DFT results

crystal, symmetry, theory, result
Ti₉Na₂N₁₂, C2/m, DFT (r2SCAN), unit cell volume 498.6 Å³; number of formula units Z 2; volume per atom 10.84 Å³
SiO2, P6222, r2SCAN+rVV10, unit cell volume (9 atoms) 122.2 Å³
hexagonal Laves phase Os₂Y, -, optB86b-vdW, unit cell volume (Z = 4) 214.0 Å³; volume per atom 17.83 Å³
Sc₃BiTe₆, Pmc2₁, r2SCAN+rVV10, unit cell volume 634.2 Å³; number of formula units Z 2
Zn₆S₅Se, P3m1, SevenNet-0 (machine-learned potential), unit cell volume 249.4 Å³; number of atoms in the cell 12
NbTa₂Se₆H₃, Cm, PET-MAD-S 1.6+D3(BJ) (machine-learned potential), unit cell volume (Z = 2) 402.9 Å³; volume per atom 16.79 Å³
Ir₃CoHf₄Sb₄, P-43m, LAK, unit cell volume (Z = 1) 248.6 Å³; volume per atom 20.72 Å³
Cd₂Ge₂As₃P, C2, MACE-MPA-0 (machine-learned potential), unit cell volume 406.4 Å³; number of atoms in the cell 16
ZnSiN2, P-6m2, PBE+D3, unit cell volume 49.13 Å³; number of atoms in the cell 4
Au₃LuO₆, P-3m1, DFT (r2SCAN), unit cell volume (Z = 1) 143.3 Å³; volume per atom 14.33 Å³
MgZnBaTe₃, Cmcm, DFT (PBEsol), unit cell volume (24 atoms) 711.1 Å³
YAu11Ga, C2/m, DFT (r2SCAN), unit cell volume 486.7 Å³; number of atoms in the cell 26